DFT results

compound & symmetry & functional & ratio of the frequencies just above and just below the lowest phonon gap in r2SCAN (1 for a gapless spectrum) & vibrational zero-point energy at the r²SCAN level [meV atom⁻¹] & vib. entropy (298 K, r2SCAN) [J/(mol K)] \\
\hline
WRh2Zn & P4/mmm & r2SCAN, harmonic & 1 & 31.1 & 129.6 \\
CaZnBi2 & P4/nmm & r2SCAN+rVV10, harmonic & 1 & 17.5 & 192.0 \\
LiMgH3 & R-3 & r2SCAN, harmonic & 1.51 & 128.1 & 52.5 \\
Sr2(O2)F2 & C2/m & r2SCAN, harmonic & 2.15 & 46.7 & 157.2 \\